orthorhombic As2 Mn1 Ru1 (Pmc21, #26), V_Mn[0], at the Mn-rich extreme by r²SCAN -> formation energy 1.18 eV
SrGdCrO4 (I4mm) by r²SCAN -> mean Gd spin moment together with the spin it induces in its surroundings 6.99 μ_B, mean Cr spin moment together with the spin it induces in its surroundings 2.91 μ_B
cubic Cu1 O6 Sr2 Ta1 (Fm-3m, #225) by r²SCAN -> maximum local magnetic moment 1.03 μ_B, μ0M 0.00 T, magnetic energy difference ΔE = E_other − EFM (lowest-energy other order) -117 meV per magnetic atom
trigonal Bi1 Cr2 Cs1 O8 (P-3, #147) by r²SCAN -> electron eff. mass (ab plane) 2.0 m_e, conduction-band effective mass along c 26 m_e